- PbTi2O6 (C2/m), interstitial O: hybrid DFT (HSE06) charge-state transition level (+/0) referenced to the VBM 2.05 eV, charge-state transition level (+/0) under the CBM 0.17 eV
- SrMgSi (Pnma): HSE06 + SOC Seebeck tensor component S$_{aa}$ at 300 K without doping 417 uV/K, Seebeck tensor component S$_{aa}$ at 600 K without doping 162 uV/K, Seebeck tensor component S$_{aa}$ at 900 K without doping 79 uV/K, thermoelectric power of the undoped crystal parallel to the b axis at 300 K -500 uV/K, thermoelectric power of the undoped crystal parallel to the b axis at 600 K -286 uV/K, thermoelectric power of the undoped crystal parallel to the b axis at 900 K -198 uV/K
- Ta$_2$VSi$_2$ (P4/mbm): DFT (r2SCAN) d(log moment)/d(log volume) 4.20, bulk modulus B 212 GPa
- LiWRu$_2$ (Fm-3m), (110) face: RPA, on RPBE's structures ΔE_H* (RPA) -1.02 eV
- MoPt2 (Immm): r2SCAN+rVV10, from the Fermi surface average plasma frequency 6.06 eV
- RbBaPaO$_4$ (I4mm): DFT (r2SCAN) shortest Pa–O bond length 2.09 angstrom, shortest Ba–O bond length 2.61 angstrom, shortest Rb–O bond length 2.71 angstrom
- LaCuOS (P4/nmm), valence-band holes: HSE06 + SOC Seebeck coefficient S at T = 600 K and doping concentration 1e+18 cm⁻³ 679 uV/K, Seebeck coefficient S at T = 600 K and doping concentration 1e+19 cm⁻³ 481 uV/K, Seebeck coefficient S at T = 600 K and doping concentration 1e+20 cm⁻³ 286 uV/K, Seebeck coefficient S at T = 600 K and doping concentration 1e+21 cm⁻³ 109 uV/K
- Co2AlSi2 (P-3m1): DFT (r2SCAN) ω$_p$ 4.5 eV, v$_F$,rms 0.58 ×10⁶ m/s, density of states at the Fermi level for both spins 0.28 per eV per atom, electron–phonon coupling constant λ 0.16, transport EPC parameter 0.17, energy below which phonons contribute 50% of the transport coupling constant λ$_{tr}$ 32 meV
- MgPtO$_3$ (R3c): DFT (r2SCAN) mean phonon frequency ⟨ω⟩ for Mg atoms 347 cm^-1, mean phonon frequency ⟨ω⟩ for Pt atoms 194 cm^-1, mean phonon frequency ⟨ω⟩ for O atoms 497 cm^-1
- Na$_2$SnTeO$_6$ (P-31c): DFT (r2SCAN) ΔH$_f$ -1.65 eV atom⁻¹
- Sr$_9$Sn$_3$O$_2$ (P-3m1), lithium interstitial (Li$_{i}$): a hydrogen-like model (on r2SCAN's band mass) (remark: a hydrogen-like estimate) E$_C$ − E$_D$ 0.00 eV, deepest defect energy level (above the VBM or below the CBM, whichever is closer) 0.00 eV
- Mn$_3$RuN (P-4m2), double counting: fixed, bands: r2scan, kelvin: 600: r2SCAN+DMFT at 600 K with a fixed double counting, paramagnetic DMFT-calculated electronic gap of the paramagnet 0.0 eV, largest dynamically screened local magnetic moment along a single axis in the paramagnetic phase (DMFT) 0.80 μB, largest instantaneous local magnetic moment along one axis from DMFT 2.20 μB
- K$_3$Cu$_3$As$_2$ (R-3m), conduction electrons: HSE06 + SOC Seebeck coefficient S at T = 300 K and doping concentration 1e+18 cm⁻³ -509 uV/K, Seebeck coefficient S at T = 300 K and doping concentration 1e+19 cm⁻³ -313 uV/K, Seebeck coefficient S at T = 300 K and doping concentration 1e+20 cm⁻³ -141 uV/K, Seebeck coefficient S at T = 300 K and doping concentration 1e+21 cm⁻³ -44 uV/K
- SrGa$_6$ (P4/mmm): DFT (r2SCAN) R(450 nm) 61 %, R(550 nm) 64 %, R(633 nm) 64 %, R(650 nm) 64 %
- Y$_4$FeCl$_4$ (C2/c): r2SCAN+rVV10 calculated bandgap 0.07 eV
- Y$_2$Pd$_5$Au$_5$ (C2/m): DFT (r2SCAN) mean imaginary part of the interband dielectric function from 800 to 2500 nm 32
- FeWO$_4$Cl (P4/nmm): r2SCAN+U+rVV10 max. atomic-sphere spin moment m$_s$ 3.94 μB
- defect chalcopyrite ZnGa$_2$Se$_4$ (I-4), antisite gallium on the zinc sublattice (GaZn): hybrid DFT (HSE06) charge-state transition level (+/0) referenced to the VBM 2.49 eV, charge-state transition level (+/0) under the CBM 0.03 eV
- β-AgBiSe$_2$, nitrogen atom occupying a selenium lattice site (NSe): r2SCAN with HSE06 band edges charge-state transition level (0/-) referenced to the VBM 0.00 eV, charge-state transition level (0/-) under the CBM 0.72 eV
- Hf$_3$Zr$_2$Sn$_2$ (C2/m): DFT (r2SCAN) bare Drude plasma energy 2.45 eV, unscreened plasma energy (minimum over polarisation directions) 2.19 eV, lowest plasmon excitation energy 16.58 eV, solar-weighted absorptance of an optically thick sample 44 %, visible transmittance T$_{vis}$ at a film thickness of 10 nm 24 %, energy width ΔE of the hyperbolic window 0.00 eV
- Sr$_3$Ru$_2$O$_7$ (I4/mmm), (103) face, top layer O, then RuO: DFT (r2SCAN) work function 4.97 eV
- MgSiO3 post-perovskite (Cmcm), +2% uniaxial strain along [010]: DFT-PBEsol ε(0) 15.3; vs observed: unstrained MgSiO3 (phase not stated): static permittivity = 6 (ceramic, at 1 MHz)
- V$_2$(SO$_4$)$_3$ (C2/c): r2SCAN+U shortest S–O bond length 1.42 angstrom, shortest V–O bond length 1.95 angstrom
- YIrSn3 (I4mm): DFT (r2SCAN) shortest Ir–Sn bond length 2.52 angstrom, shortest Y–Sn bond length 3.41 angstrom